Calculated properties

r2SCAN+rVV10 run on mercury neptunium oxide (Hg2NpO4) in P-1, at 300 kelvin finished: median mean free path Λ of thermal energy carriers = 7.2 nm, median group velocity vg of the heat carriers = 1.8 km s⁻¹, median heat-carrier lifetime = 4.5 ps
r2SCAN+rVV10 run on CuGaTeSe in I2_12_12_1, at 600 kelvin finished: median mean free path Λ of thermal energy carriers = 74 nm, median group velocity vg of the heat carriers = 2.2 km s⁻¹, median heat-carrier lifetime = 34 ps
r2SCAN+rVV10 run on zirconium pentatelluride in Cmcm, at 300 kelvin finished: median mean free path Λ of thermal energy carriers = 19 nm, median group velocity vg of the heat carriers = 1.6 km s⁻¹, median heat-carrier lifetime = 12 ps
r2SCAN run on Ca2GeO4 in Pnma, at 600 K finished: median mean free path Λ of thermal energy carriers = 21 nm, median group velocity vg of the heat carriers = 3.3 km s⁻¹, median heat-carrier lifetime = 5.2 ps
r2SCAN run on calcium pyroniobate in P-1, at 600 kelvin finished: median mean free path Λ of thermal energy carriers = 6.6 nm, median group velocity vg of the heat carriers = 2.7 km s⁻¹, median heat-carrier lifetime = 2.2 ps
r2SCAN run on sulvanite-type copper vanadium selenide, at 600 kelvin finished: median mean free path Λ of thermal energy carriers = 54 nm, median group velocity vg of the heat carriers = 1.8 km s⁻¹, median heat-carrier lifetime = 24 ps
r2SCAN run on BaMg2O3 in Immm, at 300 K finished: median mean free path Λ of thermal energy carriers = 12 nm, median group velocity vg of the heat carriers = 3.4 km s⁻¹, median heat-carrier lifetime = 5.9 ps
r2SCAN run on magnesium zinc oxide (Mg4ZnO5) in C2/m, at 600 kelvin finished: median mean free path Λ of thermal energy carriers = 16 nm, median group velocity vg of the heat carriers = 4.8 km s⁻¹, median heat-carrier lifetime = 3.0 ps